Computed values

Gd2O3 (space group Ia-3) by DFT-r2SCAN → Gd 5d orbital occupancy per atom 1.2, Gd 5d-band center vs. VBM (occupied states) -2.10 eV, Gd 4f orbital occupancy per atom 7.1, Gd 4f-band center vs. VBM (occupied states) -1.98 eV, O 2p orbital occupancy per atom 4.9, O 2p-band center vs. VBM (occupied states) -1.59 eV
Co4Al (space group I4/m) by DFT-r2SCAN → Co 3d orbital occupancy per atom 7.8, cobalt 3d band centre (filled states only, Fermi level at zero) -2.70 eV, Al 3p orbital occupancy per atom 2.7, aluminum 3p band centre (filled states only, Fermi level at zero) -4.23 eV